According to r²SCAN, Pd₇MnGe₂ [I4/mmm, tetragonal] has a logarithmic derivative of the magnetic moment with respect to volume of 0.19 and a bulk modulus of 156 GPa.

At the r²SCAN level, VZrGe [I4/mmm, tetragonal] shows a logarithmic derivative of the magnetic moment with respect to volume of 3.97 and a bulk modulus of 132 GPa.

According to r²SCAN, Zn₃Co [I4/mmm, tetragonal] has a logarithmic derivative of the magnetic moment with respect to volume of 1.52 and a bulk modulus of 125 GPa.

At the r²SCAN level, Zr2FePd [P4/mmm] shows a logarithmic derivative of the magnetic moment with respect to volume of 2.02 and a bulk modulus of 133 GPa.